First-principles data

Formula & Symmetry & Functional & Layer electron affinity [eV] & Layer thickness between outermost nuclei [Å] & Layer strain when freed [%] & Layer spacing in the crystal [Å] & Shortest contact between layers [Å] \\
\hline
monoclinic PtSeS & #11 & r2SCAN+rVV10 & 4.48 & 2.67 & -0.9 & 5.27 & 3.41 \\
SrAs2O4 & C2 & r2SCAN+rVV10 & 1.89 & 5.53 & 0.2 & 8.77 & 3.53 \\